Computed values

r2SCAN meta-GGA gives Be2MgSe3 (Cc, #9) (at 300 K) a median phonon MFP for thermal transport of 150 nm, a median phonon group velocity (heat-carrying modes) of 2.7 km s⁻¹ and a median phonon scattering time for heat-carrying modes of 50 ps. r2SCAN+U gives BaSrMn2O6 (P63/mmc) (at 600 K) a median phonon MFP for thermal transport of 3.4 nm, a median phonon group velocity (heat-carrying modes) of 2.9 km s⁻¹ and a median phonon scattering time for heat-carrying modes of 1.4 ps. r2SCAN meta-GGA predicts that CrB-type NbB (Cmcm) (at 300 K) has a median phonon MFP for thermal transport of 510 nm, a median phonon group velocity (heat-carrying modes) of 3.9 km s⁻¹ and a median phonon scattering time for heat-carrying modes of 120 ps. r2SCAN+rVV10 gives Zn2CaSb2 (P-3m1, #164) (at 300 K) a median phonon MFP for thermal transport of 29 nm, a median phonon group velocity (heat-carrying modes) of 2.1 km s⁻¹ and a median phonon scattering time for heat-carrying modes of 12 ps. r2SCAN meta-GGA gives W5Ge3 (I4/mcm) (at 300 K) a median phonon MFP for thermal transport of 23 nm, a median phonon group velocity (heat-carrying modes) of 2.3 km s⁻¹ and a median phonon scattering time for heat-carrying modes of 11 ps. r2SCAN+U gives TiCoF6 (R-3, #148) (at 300 K) a median phonon MFP for thermal transport of 11 nm, a median phonon group velocity (heat-carrying modes) of 2.7 km s⁻¹ and a median phonon scattering time for heat-carrying modes of 3.8 ps. r2SCAN meta-GGA gives MgH2Se2O8 (P21/c, #14) (at 300 K) a median phonon MFP for thermal transport of 15 nm. r2SCAN+U predicts that VMnSbO6 (Pbcn, #60) (at 600 K) has a median phonon MFP for thermal transport of 16 nm, a median phonon group velocity (heat-carrying modes) of 3.2 km s⁻¹ and a median phonon scattering time for heat-carrying modes of 4.4 ps. r2SCAN meta-GGA predicts that BaPdV2O8 (P-3) (at 600 K) has a median phonon MFP for thermal transport of 2.8 nm, a median phonon group velocity (heat-carrying modes) of 2.3 km s⁻¹ and a median phonon scattering time for heat-carrying modes of 1.5 ps. r2SCAN+rVV10 gives ordered InTe0.5Se0.5 (P-6m2, #187) (at 600 K) a median phonon MFP for thermal transport of 28 nm, a median phonon group velocity (heat-carrying modes) of 1.5 km s⁻¹ and a median phonon scattering time for heat-carrying modes of 17 ps. r2SCAN+rVV10 gives WMo3Te2Se2S4 (P3m1) (at 600 K) a median phonon MFP for thermal transport of 75 nm, a median phonon group velocity (heat-carrying modes) of 2.8 km s⁻¹ and a median phonon scattering time for heat-carrying modes of 18 ps. r2SCAN+U gives alpha-Cr2CaO4 (at 600 K) a median phonon MFP for thermal transport of 25 nm, a median phonon group velocity (heat-carrying modes) of 4.5 km s⁻¹ and a median phonon scattering time for heat-carrying modes of 4.8 ps. r2SCAN meta-GGA predicts that PbO2 (C2/m, #12) (at 600 K) has a median phonon MFP for thermal transport of 18 nm, a median phonon group velocity (heat-carrying modes) of 2.1 km s⁻¹ and a median phonon scattering time for heat-carrying modes of 7.7 ps. r2SCAN meta-GGA predicts that Zr2ZnSrN4 (Cmcm, #63) (at 300 K) has a median phonon MFP for thermal transport of 9.2 nm, a median phonon group velocity (heat-carrying modes) of 3.1 km s⁻¹ and a median phonon scattering time for heat-carrying modes of 2.9 ps. r2SCAN+rVV10 predicts that In2AuCuTe4 (I-42m, #121) (at 300 K) has a median phonon MFP for thermal transport of 12 nm, a median phonon group velocity (heat-carrying modes) of 1.4 km s⁻¹ and a median phonon scattering time for heat-carrying modes of 7.6 ps. r2SCAN meta-GGA gives V3LaO9 (P21/m, #11) (at 600 K) a median phonon MFP for thermal transport of 2.9 nm, a median phonon group velocity (heat-carrying modes) of 2.6 km s⁻¹ and a median phonon scattering time for heat-carrying modes of 1.2 ps. r2SCAN+U gives NiMg31O32 (Pm-3m, #221) (at 600 K) a median phonon MFP for thermal transport of 73 nm, a median phonon group velocity (heat-carrying modes) of 6.2 km s⁻¹ and a median phonon scattering time for heat-carrying modes of 12 ps. r2SCAN meta-GGA gives Cd2GeP4 (Pnma, #62) (at 600 K) a median phonon MFP for thermal transport of 42 nm, a median phonon group velocity (heat-carrying modes) of 2.2 km s⁻¹ and a median phonon scattering time for heat-carrying modes of 21 ps. r2SCAN meta-GGA gives monoclinic W2HoKO8 (at 300 K) a median phonon MFP for thermal transport of 14 nm, a median phonon group velocity (heat-carrying modes) of 2.3 km s⁻¹ and a median phonon scattering time for heat-carrying modes of 6.1 ps. r2SCAN meta-GGA predicts that Cu2Sr4O7 (P21/c, #14) (at 300 K) has a median phonon MFP for thermal transport of 35 nm, a median phonon group velocity (heat-carrying modes) of 3.2 km s⁻¹ and a median phonon scattering time for heat-carrying modes of 9.4 ps. r2SCAN+rVV10 predicts that MgAg2P2S6 (C2/c, #15) (at 300 K) has a median phonon MFP for thermal transport of 24 nm, a median phonon group velocity (heat-carrying modes) of 2.1 km s⁻¹ and a median phonon scattering time for heat-carrying modes of 10 ps. r2SCAN meta-GGA gives WIrO6 (P21/c, #14) (at 600 K) a median phonon MFP for thermal transport of 7.5 nm, a median phonon group velocity (heat-carrying modes) of 4.2 km s⁻¹ and a median phonon scattering time for heat-carrying modes of 1.6 ps. r2SCAN meta-GGA predicts that Mg2GaSbO6 (R3) (at 600 K) has a median phonon MFP for thermal transport of 27 nm, a median phonon group velocity (heat-carrying modes) of 4.1 km s⁻¹ and a median phonon scattering time for heat-carrying modes of 5.8 ps. r2SCAN meta-GGA gives RuZnTeO6 (P42nm, #102) (at 300 K) a median phonon MFP for thermal transport of 68 nm, a median phonon group velocity (heat-carrying modes) of 3.7 km s⁻¹ and a median phonon scattering time for heat-carrying modes of 16 ps. r2SCAN meta-GGA gives Si7C (P-43m, #215) (at 300 K) a median phonon MFP for thermal transport of 250 nm, a median phonon group velocity (heat-carrying modes) of 4.7 km s⁻¹ and a median phonon scattering time for heat-carrying modes of 45 ps. r2SCAN meta-GGA gives V2Fe3Ge2 (R3m) (at 600 K) a median phonon MFP for thermal transport of 20 nm, a median phonon group velocity (heat-carrying modes) of 3.5 km s⁻¹ and a median phonon scattering time for heat-carrying modes of 5.2 ps. r2SCAN+rVV10 gives BiCaLi (Pnma, #62) (at 600 K) a median phonon MFP for thermal transport of 21 nm, a median phonon group velocity (heat-carrying modes) of 1.8 km s⁻¹ and a median phonon scattering time for heat-carrying modes of 11 ps. r2SCAN meta-GGA gives Na5AuO4 (C2/m) (at 600 K) a median phonon MFP for thermal transport of 13 nm, a median phonon group velocity (heat-carrying modes) of 2.7 km s⁻¹ and a median phonon scattering time for heat-carrying modes of 4.7 ps. r2SCAN meta-GGA gives RhBiO3 (R3c, #161) (at 600 K) a median phonon MFP for thermal transport of 38 nm, a median phonon group velocity (heat-carrying modes) of 2.4 km s⁻¹ and a median phonon scattering time for heat-carrying modes of 14 ps. r2SCAN meta-GGA gives ThGeO4 (I41/a, #88) (at 300 K) a median phonon MFP for thermal transport of 64 nm, a median phonon group velocity (heat-carrying modes) of 2.8 km s⁻¹ and a median phonon scattering time for heat-carrying modes of 22 ps. r2SCAN meta-GGA predicts that D019 MoCo3 (P63/mmc) (at 300 K) has a median phonon MFP for thermal transport of 25 nm, a median phonon group velocity (heat-carrying modes) of 2.3 km s⁻¹ and a median phonon scattering time for heat-carrying modes of 12 ps. r2SCAN+rVV10 predicts that 1T-TiTe2 (P-3m1, #164) (at 300 K) has a median phonon MFP for thermal transport of 42 nm, a median phonon group velocity (heat-carrying modes) of 1.9 km s⁻¹ and a median phonon scattering time for heat-carrying modes of 18 ps.